* gamma-cupric molybdate (space group P-1, no. 2), N(O) (site 6 of 12), 1 out of 24: DFT-r2SCAN substitution energy 4.2 eV
* YbHg2 (space group P6/mmm), La substituting for Yb, 1 in 12: PET-OMat-S (machine-learned potential) substitution energy -0.2 eV
* Au (space group Fm-3m), Zr substituting for Au, 1 in 27: PET-OMat-S (machine-learned potential) substitution energy -1.8 eV
* A15 PtNb3 (space group Pm-3n, no. 223), Cr(Nb), 1 out of 24: MS-PBEl (remark: doubtful: it includes the strain energy of another functional's geometry) substitution energy 0.7 eV
* Al2CuSr (space group R-3m, no. 166), Zr(Sr), 1 out of 8: DFT-HSE06 substitution energy 0.6 eV
* Al16Pt7Ti6 (space group Fm-3m, no. 225), Pd(Pt) (site 1 of 2), 1 out of 7: TM substitution energy 0.6 eV
* In9LaCa2 (space group P4/mmm, no. 123), Mg(Ca), 1 out of 4: WC (remark: doubtful: it includes the strain energy of another functional's geometry) substitution energy 1.4 eV
* ScRbTe2 (space group R3m, no. 160), S(Te) (site 2 of 2), 1 out of 14: r2SCAN+rVV10 (remark: doubtful: it includes the strain energy of another functional's geometry) substitution energy -0.8 eV
* CaHfO3 (space group Cmcm), La substituting for Ca (4-fold site), 1 in 8: SevenNet-0 (machine-learned potential) substitution energy 0.2 eV
* bilayer nickelate La-326, F(O) (4-fold site), 1 out of 18: DFT-r2SCAN (remark: doubtful: the cells may be in different spin or electronic states, so their differences needn't come from the stated change) substitution energy -2.5 eV
* tantalum disulphide (space group R-3m, no. 166), Sc(Ta), 1 out of 8: r2SCAN+D3(BJ) (remark: doubtful: it includes the strain energy of another functional's geometry) substitution energy -2.0 eV
* rocksalt scandium monosulphide, Hf(Sc), 1 out of 16: DFT-HSE06 substitution energy 1.5 eV
* Ba2MgP2 (space group Ibam), O substituting for P, 1 in 12: DFT-HSE06 substitution energy -0.8 eV